Computed values

SnGeO4 in I41md was studied in LDA, where its energy of mixing from GeO2 and SnO2 in the P42/mnm structure equals 46.28 meV/atom.